DFT results

| formula | space group | method | result |
|---|---|---|---|
| LaPb3 | Pm-3m | PBEsol | unit cell volume (Z = 1) 116.1 Å³; volume per atom 29.03 Å³ |
| HfNi2Zn | P4/mmm | MS0 | unit cell volume (4 atoms) 54.04 Å³ |
| Ti4MoSe8 | C2/m | PET-OMat-S (machine-learned potential) | unit cell volume 542.2 Å³; number of formula units Z 2; volume per atom 20.86 Å³ |
| MnMoSe4 | Cm | r2SCAN+rVV10 | unit cell volume 251.5 Å³; number of formula units Z 2 |
| Na4MgAl2SnO8 | C2 | r2SCAN | unit cell volume (Z = 6) 992.6 Å³; volume per atom 10.34 Å³ |
| columbite-type NiNb2O6 | - | B3LYP | unit cell volume (Z = 4) 412.9 Å³ |
| CoRuAgCu | Pmm2 | r2SCAN+rVV10 | unit cell volume (Z = 1) 53.83 Å³; volume per atom 13.46 Å³ |
| Re2P | Pnma | vdW-DF-cx | unit cell volume 163.1 Å³; number of atoms in the cell 12; volume per atom 13.59 Å³ |
| PN2H | P212121 | r2SCAN | unit cell volume (Z = 4) 154.9 Å³ |
| GdOBr | P4/nmm | r2SCAN+rVV10 | unit cell volume (Z = 2) 122.1 Å³ |
| BeAl2O4 | Fd-3m | r2SCAN+rVV10 | unit cell volume (Z = 8) 452.5 Å³ |
| Ga2Se3S2 | Cm | LDA | unit cell volume (Z = 2) 308.3 Å³; volume per atom 22.02 Å³ |